InGdBa<sub>2</sub>Se<sub>5</sub> in #36 was studied in revPBE+D3, where its spin magnetic moment μ<sub>S</sub> on the gadolinium atom equals 6.89 μ_B.